First-principles data

TiW3 (space group Fm-3m, cubic) by DFT-r2SCAN -> real part of the dielectric constant at a wavelength of 633 nm 1.2, imaginary dielectric function ε_2(633 nm) 21